Simulation summary

We ran rVV10 on monoclinic Ga2Sb2Se3Te3 [#10] and found that its enthalpy of formation is -0.20 eV/atom.

When rhombohedral BPS3 [#148] is calculated with r2SCAN+rVV10, the enthalpy of formation is -0.40 eV/atom.

When V5Ru4Pt [P4/mmm] is calculated with r²SCAN, the enthalpy of formation is -0.32 eV/atom.

We ran r²SCAN on rhombohedral Li6Rh2In [#166] and found that its enthalpy of formation is -0.19 eV/atom.

We ran BEEF-vdW on monoclinic NbMoSn2S8 [#12] (remark: doubtful: it includes the strain energy of another functional's geometry) and found that its enthalpy of formation is -0.57 eV/atom.

We ran HSEsol on clathrate-I Ba4Au3Ge20 and found that its enthalpy of formation is -0.36 eV/atom.

When orthorhombic Ti3Ir2PdGaAl2 [#38] is calculated with GAM (remark: doubtful: it relaxed to a cell whose proportions differ from the given one's by over 8%), the enthalpy of formation is -0.65 eV/atom.

We ran r2SCANh on monoclinic Ca5ZnO6 [#12] and found that its enthalpy of formation is -2.90 eV/atom.

When tetragonal Cs3Cd2Br7 [#139] is calculated with r2SCAN+rVV10, the enthalpy of formation is -1.58 eV/atom.

When CoPtF6 [P-31c] is calculated with r2SCAN+rVV10 (remark: doubtful: it includes the strain energy of another functional's geometry), the enthalpy of formation is -1.85 eV/atom.

We ran revPBE+D3 on trigonal SbI3 and found that its enthalpy of formation is -0.32 eV/atom. Experimentally, it has a formation enthalpy of -100.4 kJ/mol (hexagonal, 298 K).

We ran r²SCAN on orthorhombic NaLi2CuS2 [#72] and found that its enthalpy of formation is -1.12 eV/atom.

When hexagonal SrIr5Ge3 [#176] is calculated with r²SCAN, the enthalpy of formation is -0.43 eV/atom.

We ran MACE-MPA-0 (machine-learned potential) on RhCuAg7 [Imm2] and found that its enthalpy of formation is 0.10 eV/atom.

When CsAgPtF6 [P312] is calculated with PET-MAD-S 1.6 (machine-learned potential), the enthalpy of formation is -1.92 eV/atom.

When orthorhombic CaGa5 [#71] is calculated with r²SCAN, the enthalpy of formation is -0.26 eV/atom.